DFT results

| compound | symmetry | theory | result |
|---|---|---|---|
| Cd3STe2 | P-3m1 | PET-OMAD-S (machine-learned potential) | cell volume 146.7 Å³; number of formula units Z 1 |
| BaCa4Au4 | P42/n | DFT (r2SCAN) | cell volume (18 atoms) 568.6 Å³ |
| cubic Co (cobalt metal) | No. 225 | DFT (PBEsol) | cell volume (4 atoms) 42.13 Å³ |
| tetragonal BaMgGeBi | No. 139 | r2SCAN+rVV10 | cell volume (Z = 4) 494.2 Å³ |
| tetragonal Ta5As4 | No. 87 | DFT (PBE) | cell volume 337.0 Å³; number of formula units Z 2 |
| trigonal Co6Cu | No. 164 | DFT (PBEsol) | cell volume 146.8 Å³; number of atoms in the cell 14 |
| Y3InN3 | P4/mmm | DFT (r2SCAN) | cell volume 114.3 Å³; number of atoms in the cell 7 |
| tetragonal BaPbTi2O6 | No. 99 | MACE-MPA-0 (machine-learned potential) | cell volume (10 atoms) 142.6 Å³ |
| tetragonal CeScO2Se | No. 99 | DFT (r2SCAN) | cell volume 95.60 Å³; number of atoms in the cell 5 |
| Ca2Ir | I4/mcm | r2SCAN+rVV10 | cell volume (Z = 4) 297.7 Å³ |
| tetragonal AuAgSn4 | No. 119 | SevenNet-l3i5 (machine-learned potential) | cell volume (12 atoms) 303.3 Å³ |
| cubic Sr2LuFeO6 | No. 225 | PBEsol+U | cell volume (40 atoms) 502.4 Å³ |